Calculated properties

Rh$_{4}$CuCoTi$_{6}$ (space group I4/mmm) | DFT (LDA) (remark: doubtful: it includes the strain energy of another functional's geometry) | enthalpy of mixing ΔH$_{mix}$ from the P4/mmm end members Ti$_{3}$CoRh$_{2}$ and Ti$_{3}$CuRh$_{2}$: 9.880 meV per atom